DFT results

MgHg3ZnTe5 [R3m], +2.4% uniaxial strain along [11-20] / r2SCAN / energy relative to the unstrained cell 2.397 meV/atom / uniaxial stress, positive in tension 0.941 GPa
ordered Cd0.625Hg0.375S [P3m1], -1% isotropic strain within the (0001) plane / PBEsol / energy relative to the unstrained cell 1.490 meV/atom / mean in-plane stress, positive in tension -0.958 GPa
Cr3Mo3Si2 [R-3], +2% uniaxial strain along [1-100], other dimensions held / CHGNet 0.3.0 (machine-learned potential) / energy relative to the unstrained cell 4.480 meV/atom / uniaxial stress, positive in tension 5.233 GPa
HgSSe4Zn4 [R3m], +1% equibiaxial strain in (10-10), other strain components zero / Stillinger-Weber (force field) / energy relative to the unstrained cell 2.192 meV/atom / mean in-plane stress, positive in tension 1.499 GPa
stannite CdCu2SnTe4, +1.2% isotropic strain within the (110) plane / PBEsol / energy relative to the unstrained cell 2.127 meV/atom / mean in-plane stress, positive in tension 1.020 GPa
InMn2Rh3 [P4/mmm], -1.6% uniaxial strain along [001] / MACE-MPA-0 (machine-learned potential) / energy relative to the unstrained cell 1.433 meV/atom / uniaxial stress, positive in tension -1.943 GPa
AsO6SbU, free-standing 2D crystal, biaxial in-plane strain ε = +1% / PBEsol / energy relative to the unstrained cell 0.841 meV/atom / mean in-plane stress, positive in tension 0.667 N/m
SnSi4 [I-4m2], -2% biaxial strain in the (001) plane / GFN1-xTB (tight binding) / energy relative to the unstrained cell 6.664 meV/atom / mean in-plane stress, positive in tension -2.229 GPa
AsC2Mn4Ni [P-6m2], +1.6% isotropic strain within the (11-20) plane / MACE-MPA-0 (machine-learned potential) / energy relative to the unstrained cell 2.742 meV/atom / mean in-plane stress, positive in tension 2.487 GPa
Al6AsGa2N6P [Cm], ε_[100] = +2%, uniaxial / r2SCAN / energy relative to the unstrained cell 4.273 meV/atom / uniaxial stress, positive in tension 5.405 GPa
Mg2Pd3Pt [Cmmm], +2.25% equibiaxial strain in (001), other strain components zero / PET-OMat-S (machine-learned potential) / energy relative to the unstrained cell 12.26 meV/atom / mean in-plane stress, positive in tension 5.212 GPa
HfO2 [Pmn21], strained +1.12% in shear between [100] and [010] / r2SCAN / energy relative to the unstrained cell 0.399 meV/atom / shear stress 1.023 GPa
B2Co3Sm [P6/mmm], ε_[0001] = -3.6%, uniaxial / PET-OMat-S (machine-learned potential) / energy relative to the unstrained cell 6.270 meV/atom / uniaxial stress, positive in tension -5.565 GPa
ordered Mg0.75Cd0.25O [Pmmm], ε_[100] = +1.5%, uniaxial / PET-MAD-S 1.6+D3(BJ) (machine-learned potential) / energy relative to the unstrained cell 1.792 meV/atom / uniaxial stress, positive in tension 3.718 GPa
BaPb3O4 [I4mm], -0.75% uniaxial strain along [100] / r2SCAN+rVV10 / energy relative to the unstrained cell 0.297 meV/atom / uniaxial stress, positive in tension -0.649 GPa
Ag2AuSn4 [C2/m], -1.5% isotropic strain within the (001) plane / PET-OMat-S (machine-learned potential) / energy relative to the unstrained cell 1.720 meV/atom / mean in-plane stress, positive in tension -0.780 GPa